Computed values

[PBE] CdMnTe2 in Cm, no. 8: unit cell volume (8 atoms) = 271.3 Å³, volume per atom = 33.91 Å³
[r²SCAN+rVV10] CdAlBiTe in Pca21, no. 29: unit cell volume (16 atoms) = 527.8 Å³
[HSEsol] In32Sb2Te15S31 in P1, no. 1: unit cell volume = 2489 Å³, number of formula units Z = 1
[r²SCAN+D4] hexagonal chromium disilicide: unit cell volume (9 atoms) = 103.1 Å³
[PET-OMat-S (machine-learned potential)] MgZnLa2In2 in Cmcm, no. 63: unit cell volume = 671.9 Å³, number of atoms in the cell = 24
[PBEsol] RuCuAl4 in I422: unit cell volume (12 atoms) = 181.3 Å³
[r²SCAN] Ti3VSi4 in Pmmm: unit cell volume = 111.9 Å³, number of formula units Z = 1
[r²SCAN] Na2Ba3Zr(PO4)4 in P-3: unit cell volume (Z = 1) = 397.0 Å³
[PBEsol] LaGaN2 in P3121, no. 152: unit cell volume = 179.1 Å³, number of formula units Z = 3
[PET-MAD-S 1.6 (machine-learned potential)] ordered TaW0.5Mo0.5 in P4/mmm, no. 123: unit cell volume = 67.32 Å³, number of atoms in the cell = 4
[LDA] NbMo2WS3Se5 in Pm, no. 6: unit cell volume = 229.0 Å³, number of atoms in the cell = 12
[PBEsol+D3] CuPt-ordered In0.5Ga0.5Sb: unit cell volume (hexagonal axes, 12 atoms) = 378.4 Å³, volume per atom = 31.54 Å³